Q: What does GGA-PBEsol give for MnCo3 [P-6m2, hexagonal] (remark: doubtful)?
A: The K_u is 0.441 MJ/m³, the M_orb for the most magnetic atomic species is 0.041 μB, the Poisson's ratio (Hill) is 0.263, the longitudinal wave velocity of the polycrystalline aggregate is 6.645 km/s, the polycrystalline shear wave velocity is 3.768 km/s and the elastic-constant Debye temperature T_D is 576.8 K.